Task: estimate the HSE06 with spin–orbit coupling result for free carriers (electrons) in Pb2O3 (P21/c).
Answer: S at carrier concentration 1e+18 cm⁻³ and T = 900 K -707 μV/K, S at carrier concentration 1e+19 cm⁻³ and T = 900 K -508 μV/K, S at carrier concentration 1e+20 cm⁻³ and T = 900 K -310 μV/K and S at carrier concentration 1e+21 cm⁻³ and T = 900 K -115 μV/K

Q: What does DFT-r2SCAN give for Al on Hf's site next to Ta on Hf's site in HfO2 (Pca21) (remark: some electrons of Al_Hf–Ta_Hf(-6) may be the host's own; Al_Hf–Ta_Hf(-6) may not be converged; some electrons of Al_Hf–Ta_Hf(-8) may be the host's own; Al_Hf–Ta_Hf(-8) may not be converged)?
A: The E(6-/8-) - E_VBM is 5.13 eV.

Q: What does DFT-r2SCAN give for IrCuB (Fdd2)?
A: The interband contribution to ε2 at 0.5 eV is 61, the interband contribution to ε2 at 0.75 eV is 42, the interband contribution to ε2 at 1 eV is 38, the interband contribution to ε2 at 1.25 eV is 27, the interband contribution to ε2 at 1.5 eV is 20 and the interband contribution to ε2 at 2 eV is 18.

Task: estimate the DFT-r2SCAN result for Li2HgRhF8 (Cmmm).
Answer: hole eff. mass (b direction) 3.8 m_e, mh* (∥ c) 6.2 m_e and a-axis hole effective mass 28 m_e

Task: estimate the DFT-r2SCAN result for MgPt3(SO4)6 (R3).
Answer: electron DOS effective mass 23 m_e, 300 K effective density of conduction-band states NC 2.8e+21 cm^-3, separation between the lowest conduction band and the next one of the same spin 0.00 eV, energy offset to the CBM of the other spin channel 0.01 eV, hole effective mass mp* 45 m_e and density-of-states mass md* for holes 14 m_e

Task: estimate the HSE06 with spin–orbit coupling result for holes in Tl2ZrS3 (P21/m).
Answer: S at carrier concentration 1e+18 cm⁻³ and T = 300 K 413 μV/K, S at carrier concentration 1e+19 cm⁻³ and T = 300 K 220 μV/K, S at carrier concentration 1e+20 cm⁻³ and T = 300 K 71 μV/K and S at carrier concentration 1e+21 cm⁻³ and T = 300 K 19 μV/K

Q: What does r2SCAN+U give for K4CePu3O12 (C2/m)?
A: The number of electrons in occupied 3p states per K atom is 6.0, the mean energy of the filled potassium 3p states measured from the valence band edge is -12.30 eV, the number of electrons in occupied 5d states per Ce atom is 1.4, the mean energy of the filled cerium 5d states measured from the valence band edge is -3.18 eV, the number of electrons in occupied 4f states per Ce atom is 0.9 and the mean energy of the filled cerium 4f states measured from the valence band edge is -1.86 eV.

Q: What does DFT-r2SCAN give for Zr4Al11Ge (Pmmm)?
A: The Zr 4d partial density of states at the Fermi level per eV per Zr atom is 0.61, the Al 3p partial density of states at the Fermi level per eV per Al atom is 0.12, the Ge 4s partial density of states at the Fermi level per eV per Ge atom is 0.047 and the Ge 4p partial density of states at the Fermi level per eV per Ge atom is 0.25.

Task: estimate the HSE06+D3(BJ) result for C6H6Br2N2O (P-1).
Answer: cell volume per atom 12 Å3/atom

Task: estimate the revTPSS result for ordered Cs0.25Rb0.5K0.25H (P4/mmm) ((001)-plane biaxial strain: -3%).
Answer: energy relative to the unstrained structure 5.286 meV/atom and average of the two in-plane principal stresses (tension taken as positive) -1.047 GPa

Q: What does r2SCAN+rVV10 with HSE06 band edges give for AlGaN2 (110) [Pmc21] [wurtzite (10-10)] on a Ba2Bi2O5 (100) [P21/c] substrate?
A: The ΔEv (AlGaN2 relative to Ba2Bi2O5) is 0.15 eV and the ΔEc (AlGaN2 relative to Ba2Bi2O5) is 1.81 eV.

Q: What does HSE06+BSE give for ZrSiO4 (F-43m) (same cell size and shape as TiSiO4)?
A: The binding energy of the lowest zero-momentum exciton is 1.165 eV and the n_BSE(589 nm) is 1.604.
In the lab, unstrained ZrSiO4 (phase not stated) shows a refractive index of 2 (mean index, rounded).

Task: estimate the DFT-r2SCAN result for PdPt9Cu2 (P4/mmm).
Answer: cell volume per atom 15 Å3/atom

Task: estimate the DFT-r2SCAN result for CaScHfPt2 (I-4m2).
Answer: position of the reflectivity dip 410 nm and dip reflectance 29 %

Task: estimate the DFT-r2SCAN result for Mg3Pt2Al (Fd-3m).
Answer: absolute value of the nuclear quadrupole coupling constant of aluminum 7.25 MHz and highest nuclear quadrupole resonance frequency of aluminum 2.17 MHz

Q: What does DFT-PBEsol give for Ca2LaBiO6 (C2/m)?
A: The electron band mass is 0.56 m_e.

Task: estimate the DFT-r2SCAN result for Ta2Cr3Cu (P63/mmc).
Answer: DOS(EF) (with SOC) 0.92 per eV per atom and binding energy per atom relative to free atoms (SOC included) 4.79 eV per atom

Q: What does r2SCAN+rVV10 give for non-crystalline Ge0.31Sb0.16Se0.53 (remark: a learned potential made the glass)?
A: The optical dielectric constant is 11.2 and the static relative permittivity is 27.2.

Q: What does GFN1-xTB (tight binding) give for anti-rutile Ti2N (+1.5% axial strain in the [110] direction)?
A: The frequency of the lowest Γ-point optical mode (negative values denote imaginary frequencies) is -138.6 cm^-1.

Task: estimate the r2SCAN, harmonic result for Sm4MgGa6Al6 (Im-3m).
Answer: r2SCAN frequency of the lowest optical mode at Γ (negative values denote imaginary frequencies) 78 cm^-1, highest q = 0 phonon frequency from the analytic part of the r2SCAN dynamical matrix 275 cm^-1, min. cell-doubling phonon freq. (r2SCAN, imaginary as negative) 55 cm^-1, wavenumber of the largest imaginary mode at the r²SCAN level (written as negative, 0 if absent) 0 cm^-1, highest frequency in the r²SCAN phonon dispersion 275 cm^-1 and average phonon frequency ⟨ω⟩ calculated with r2SCAN 167 cm^-1

Q: What does DFT-r2SCAN give for La2TiIr3Si4 (P-4m2)?
A: The ωp is 3.59 eV, the root-mean-square Fermi velocity is 3.56 ×10⁵ m/s, the product of resistivity and mean free path is 15.6 ×10⁻¹⁶ Ω m², the minimum plasma frequency is 1.99 eV, the maximum plasma frequency is 4.17 eV and the ρλ product along the best axis is 12.4 ×10⁻¹⁶ Ω m².

Q: What does DFT-r2SCAN give for La2MgCu2 (P4/mbm)?
A: The interband contribution to ε2 at 0.5 eV is 83, the interband contribution to ε2 at 0.75 eV is 55, the interband contribution to ε2 at 1 eV is 47, the interband contribution to ε2 at 1.25 eV is 28, the interband contribution to ε2 at 1.5 eV is 18 and the interband contribution to ε2 at 2 eV is 9.7.

Task: estimate the r2SCAN+rVV10 result for Pm-3m BaNbO3(100) on P21/c HfO2(111).
Answer: closest atomic contact across the interface 2.07 Å and potential step due to the interface dipole -1.01 eV

Q: What does DFT-r2SCAN give for PdPtZn (Pm)?
A: The real part of the relative permittivity at 633 nm is -10 and the absorptive part ε2 of the complex permittivity for 633 nm light is 19.

Q: What does r2SCAN+rVV10 give for TaSb2 (20-1) [C2/m] on top of HfO2 (001) [P42/nmc] (remark: this method failed a lab check: work of separation)?
A: The interfacial work of separation is 0.67 J m-2.

Task: estimate the r2SCAN and r2SCAN+rVV10 result for ordered Mg0.5Cd0.5Se0.5S0.5 (P3m1).
Answer: static k value 8

Q: What does r2SCAN+rVV10 give for non-crystalline Zr0.49Nb0.4Hf0.11O2.2 (remark: a learned potential made the glass)?
A: The mass per unit volume is 5.380 g/cm^3, the elastic modulus is 106.076 GPa, the mean number of nearest neighbours around a cation is 6.195, the bond length (mean) is 2.071 Å and the formation energy E_f is -3.314 eV per atom.

Q: What does r2SCAN with spin–orbit coupling give for KHS4 (P-1)?
A: The valence-band spin-splitting energy is 0.00 meV, the α (VB spin splitting) is 0.00 eV Å, the conduction-band spin splitting is 0.00 meV and the spin-splitting coefficient α for conduction electrons is 0.00 eV Å.

Q: What does vdW-DF-C09 give for NiPtSi2 (Pmc21) (same cell size and shape as IrPtSi2)?
A: The calculated energy gap is 0.0 eV.

Q: What does r2SCANh give for Y3ThH6 (R-3m)?
A: The crystal density is 5.95 g/cm^3 and the formation energy with respect to competing phases is 31 meV/atom.

Q: What does r2SCAN with spin–orbit coupling give for electrons in In2O(PO4) (P-1)?
A: The max. power factor/τ (T = 300 K) is 5.7 ×10¹⁰ W/(m K² s), the max. power factor/τ (T = 600 K) is 16 ×10¹⁰ W/(m K² s) and the max. power factor/τ (T = 900 K) is 26 ×10¹⁰ W/(m K² s).

Task: estimate the DFT-r2SCAN result for AuScO2 (R-3m).
Answer: bulk modulus K 150 GPa